DFT (r2SCAN) run on tetragonal PdRh9Mn2 (P4/mmm, #123) finished: energy of formation = -0.12 eV/atom
SOGGA run on monoclinic Au3Pd2La2 (C2/m, #12) finished: energy of formation = -0.73 eV/atom
DFT (r2SCAN) run on hexagonal Zr4Hf5 (P63/mcm, #193) finished: energy of formation = 0.01 eV/atom
DFT (r2SCAN) run on orthorhombic Sc2S (Pnma, #62) finished: energy of formation = -1.33 eV/atom
r²SCAN+U run on triclinic RuTi8Ga7F48 (P-1, #2) finished: energy of formation = -3.23 eV/atom
DFT (r2SCAN) run on weberite-type TaLa3O7 finished: energy of formation = -3.65 eV/atom
AM05 run on Hf2TiGeC4 (P3m1) (remark: doubtful: it includes the strain energy of another functional's geometry) finished: energy of formation = 0.01 eV/atom
DFT (r2SCAN) run on RbBa2Hf2TaO9 (Cmcm) finished: energy of formation = -3.36 eV/atom
DFT (r2SCAN) run on monoclinic Sn5GeSi4 (Cm, #8) finished: energy of formation = 0.14 eV/atom
r²SCAN+rVV10 run on monoclinic InSb2Se4Br (C2/m, #12) finished: energy of formation = -0.51 eV/atom
DFT-PBEsol run on RbCdP (P-6m2) finished: energy of formation = -0.32 eV/atom
r²SCAN+rVV10 run on cubic SiAs4Se8 (F-43m, #216) finished: energy of formation = -0.17 eV/atom
DFT (r2SCAN) run on triclinic AlSrO2F (P1, #1) finished: energy of formation = -3.51 eV/atom
r²SCAN+rVV10 run on triclinic C14H11GdN2O11 (P-1, #2) finished: energy of formation = -0.81 eV/atom
DFT-PBEsol run on tetragonal calcium silicon nitride (CaSiN2) (I-42d, #122) finished: energy of formation = -1.39 eV/atom
hybrid DFT (HSE06) run on tetragonal MnCrVTi (P4mm, #99) (remark: doubtful: it includes the strain energy of another functional's geometry) finished: energy of formation = 0.55 eV/atom
DFT (r2SCAN) run on rhombohedral Fe17Gd2N3 (R-3m, #166) finished: energy of formation = -0.26 eV/atom
DFT (r2SCAN) run on orthorhombic SnIn2Cu4Au (Pmm2, #25) finished: energy of formation = 0.04 eV/atom
DFT (r2SCAN) run on BaCo2P2 (I4/mmm) finished: energy of formation = -0.86 eV/atom
rev-vdW-DF2 run on trigonal CoTeBr (P3m1, #156) finished: energy of formation = -0.38 eV/atom
DFT-PBEsol run on CsRb2Ag3As2 (R-3m) finished: energy of formation = -0.34 eV/atom
hybrid DFT (HSE06) run on orthorhombic CoV5 (Cmmm, #65) finished: energy of formation = -0.01 eV/atom
DFT (r2SCAN) run on tetragonal Au4Y (I4/m, #87) finished: energy of formation = -0.62 eV/atom
r²SCANh run on monoclinic potassium hexafluoroyttrate finished: energy of formation = -3.61 eV/atom